Computed values

crystal  space group  functional  result
FeNi  P63/mmc  r2SCAN meta-GGA  iron 3d density of states at the Fermi energy per eV per iron atom 0.85; nickel 3d density of states at the Fermi energy per eV per nickel atom 0.74
Al$_{12}$TaMg$_{16}$  R3m  r2SCAN meta-GGA  tantalum 5d density of states at the Fermi energy per eV per tantalum atom 1.56; aluminum 3p density of states at the Fermi energy per eV per aluminum atom 0.32
Al$_{7}$Ag$_{2}$YLa$_{2}$  R$\bar{3}$m  r2SCAN meta-GGA  lanthanum 5d density of states at the Fermi energy per eV per lanthanum atom 0.64; lanthanum 4f density of states at the Fermi energy per eV per lanthanum atom 0.055; yttrium 4d density of states at the Fermi energy per eV per yttrium atom 0.59; silver 4d density of states at the Fermi energy per eV per silver atom 0.034; aluminum 3p density of states at the Fermi energy per eV per aluminum atom 0.21
Fe$_{2}$La$_{3}$Ge$_{7}$  Cmmm  r2SCAN meta-GGA  lanthanum 5d density of states at the Fermi energy per eV per lanthanum atom 0.41; lanthanum 4f density of states at the Fermi energy per eV per lanthanum atom 0.098; iron 3d density of states at the Fermi energy per eV per iron atom 0.89; germanium 4s density of states at the Fermi energy per eV per germanium atom 0.050; germanium 4p density of states at the Fermi energy per eV per germanium atom 0.30
GaIn$_{5}$Mg$_{4}$  P$\bar{1}$  r2SCAN meta-GGA  indium 5s density of states at the Fermi energy per eV per indium atom 0.12; indium 5p density of states at the Fermi energy per eV per indium atom 0.36; gallium 4s density of states at the Fermi energy per eV per gallium atom 0.12; gallium 4p density of states at the Fermi energy per eV per gallium atom 0.38
GaNi$_{8}$As$_{2}$  C2/m  r2SCAN meta-GGA  nickel 3d density of states at the Fermi energy per eV per nickel atom 0.75; gallium 4s density of states at the Fermi energy per eV per gallium atom 0.051; gallium 4p density of states at the Fermi energy per eV per gallium atom 0.21; arsenic 4s density of states at the Fermi energy per eV per arsenic atom 0.060; arsenic 4p density of states at the Fermi energy per eV per arsenic atom 0.32
Pt$_{6}$PdNb$_{2}$  C2/m  r2SCAN meta-GGA  niobium 4d density of states at the Fermi energy per eV per niobium atom 0.66; palladium 4d density of states at the Fermi energy per eV per palladium atom 0.36; platinum 5d density of states at the Fermi energy per eV per platinum atom 0.38
Sn$_{4}$Pt$_{3}$MgLa$_{2}$  P$\bar{4}$m2  r2SCAN meta-GGA  lanthanum 5d density of states at the Fermi energy per eV per lanthanum atom 0.51; lanthanum 4f density of states at the Fermi energy per eV per lanthanum atom 0.10; platinum 5d density of states at the Fermi energy per eV per platinum atom 0.20; tin 5s density of states at the Fermi energy per eV per tin atom 0.041; tin 5p density of states at the Fermi energy per eV per tin atom 0.32